- BaInNb2O6 (space group Fm-3m, #225): DFT-r2SCAN magnetic moment 0.00 μB per atom
- Gd3NCl6 (space group P-1, #2): DFT-r2SCAN magnetic moment 0.00 μB per atom